r²SCAN gives Rb2NbHO3 (I4mm) a net spin moment of 0.00 μB per atom.
GGA-PBE predicts that the potassium copper sulfide KCu4S3 (Cmcm) has a net spin moment of 0.00 μB per atom.
r²SCAN gives NaMn2AsO6 (R3) a net spin moment of 0.20 μB per atom.
r2SCAN+rVV10 predicts that NiPS3 (C2/m) has a net spin moment of 0.00 μB per atom.
r²SCAN predicts that Al(SO4)F (I212121) has a net spin moment of 0.00 μB per atom.
r²SCAN gives NaPdAg (F-43m) a net spin moment of 0.00 μB per atom.
r²SCAN predicts that the Mg-Co-Ga compound MgCoGa (Pnma) has a net spin moment of 0.00 μB per atom.
r²SCAN predicts that the scandium niobium phosphide ScNbP2 (P63/mmc) has a net spin moment of 0.00 μB per atom.
r²SCAN predicts that the Pd-Ag-Cd compound Pd3Ag5Cd8 (P4/mmm) has a net spin moment of 0.00 μB per atom.
r2SCAN+U predicts that MnTi5Ta2O16 (Pmmm) has a net spin moment of 0.00 μB per atom.
GGA-PBE predicts that KSmGeSe4 (P21) (remark: 4f moments left out) has a net spin moment of 0.00 μB per atom.
r²SCAN predicts that V4Os2BeGa (Pm) has a net spin moment of 0.00 μB per atom.
r²SCAN predicts that PtSbTe (P213) has a net spin moment of 0.00 μB per atom.
GGA-PBE gives the cesium manganese telluride CsMnTe2 (I-42d) a net spin moment of 0.00 μB per atom.
r²SCAN gives ScNiAl2 (Cmcm) a net spin moment of 0.00 μB per atom.
r²SCAN predicts that the Nd-Cu-Zn compound Nd2CuZn (Pm-3m) (remark: 4f moments left out; the magnetic order is undecided) has a net spin moment of 0.09 μB per atom.
r²SCAN predicts that the Ag-Sn compound Ag7Sn (P-6m2) has a net spin moment of 0.00 μB per atom.
r²SCAN gives Ti2NbAl (Fm-3m) a net spin moment of 0.00 μB per atom.
r2SCAN+D4 gives the lithium cadmium bromide LiCdBr3 (P3m1) a net spin moment of 0.00 μB per atom.
r²SCAN predicts that the hafnium zirconium nitride Hf4Zr4N (P-3m1) has a net spin moment of 0.00 μB per atom.
r2SCAN+rVV10 predicts that Rb2PtI6 (Fm-3m) has a net spin moment of 0.00 μB per atom.
r²SCAN predicts that Ba2PtIrN2 (P42/mnm) (remark: the magnetic order is undecided) has a net spin moment of 0.04 μB per atom.
r²SCAN gives the calcium silver arsenide CaAgAs (P-62m) a net spin moment of 0.00 μB per atom.
r2SCAN+rVV10 predicts that Na2CuSbSe3 (P213) has a net spin moment of 0.00 μB per atom.
r²SCAN gives the thorium osmium silicide ThOsSi (P4/nmm) a net spin moment of 0.07 μB per atom.
rev-vdW-DF2 predicts that IrPSe (P213) has a net spin moment of 0.00 μB per atom.
GGA-PBE gives BaP2N4 (Ima2) a net spin moment of 0.00 μB per atom.
r2SCAN+rVV10 predicts that RbVO3 (Pbcm) has a net spin moment of 0.00 μB per atom.
r2SCAN+U predicts that MnTaO3F (Pc) has a net spin moment of 0.00 μB per atom.
r2SCAN+rVV10 predicts that the yttrium gold selenide YAuSe2 (Pnnm) has a net spin moment of 0.00 μB per atom.
r2SCAN+D4 gives antimony telluride (C2/c) a net spin moment of 0.00 μB per atom.
r2SCAN+rVV10 predicts that the strontium lead tin fluoride SrPbSnF6 (P-1) has a net spin moment of 0.00 μB per atom.